DFT results

[r2SCAN+D3(BJ)-ATM+SOC] BaAlSiF (P4/nmm): unit cell volume (8 atoms) = 172.2 Å³
[r²SCAN] B2 RhBe: unit cell volume (Z = 1) = 21.12 Å³
[PET-MAD-S 1.6 (machine-learned potential)] Sc3InAlN5 (No. 107): unit cell volume = 221.6 Å³, number of formula units Z = 2
[PET-OMat-S (machine-learned potential)] Mn3NiAs (No. 123) (remark: not the ground state): unit cell volume (Z = 1) = 87.74 Å³
[r2SCAN+U] V2(PO4)3 (No. 14): unit cell volume (68 atoms) = 816.7 Å³, volume per atom = 12.01 Å³
[r²SCAN] Rb2NaInF6 (No. 225): unit cell volume (40 atoms) = 649.2 Å³, volume per atom = 16.23 Å³
[r²SCAN] brownmillerite Sr2In2O5 (No. 46): unit cell volume = 561.6 Å³, number of atoms in the cell = 36
[GGA-PBEsol] MgCd4Se5 (I-4m2): unit cell volume = 556.0 Å³, number of atoms in the cell = 20
[r²SCAN] MgNbCo2 (No. 123): unit cell volume = 58.76 Å³, number of formula units Z = 1
[r²SCAN] Hg2V2O7 (No. 62): unit cell volume = 562.8 Å³, number of formula units Z = 4
[PET-MAD-S 1.6 (machine-learned potential)] γ-P3N5: unit cell volume (16 atoms) = 150.0 Å³
[MACE-MPA-0 (a learned potential that was trained on PBE), at its own relaxed structure and not DFT's] B2 ScPt (No. 221): unit cell volume = 35.78 Å³, number of atoms in the cell = 2